Calculated properties

La2FeVO6 in P2_1/c; r²SCAN+U; unit cell volume (Z = 2): 244.0 Å³
gamma-CuBr in F-43m; LDA+U; unit cell volume (8 atoms): 172.8 Å³
Cs2NiCoO4 in Cmc21; r²SCAN+U; unit cell volume: 611.2 Å³; number of formula units Z: 4
RuLiGa2 in Fm-3m; DFT (PBEsol); unit cell volume (16 atoms): 214.2 Å³
NaLiV2Se3S in C2/m; r2SCAN meta-GGA; unit cell volume: 554.2 Å³; number of formula units Z: 4; volume per atom: 17.32 Å³
Sc4SbTe2Se in I4/mmm; r2SCAN meta-GGA; unit cell volume (16 atoms): 389.7 Å³
Nb3TeBr4Cl3 in P3m1; r²SCAN+rVV10; unit cell volume (Z = 1): 288.2 Å³; volume per atom: 26.20 Å³
strontium difluoride (SrF2) in P4/nmm; r2SCAN meta-GGA; unit cell volume (6 atoms): 90.18 Å³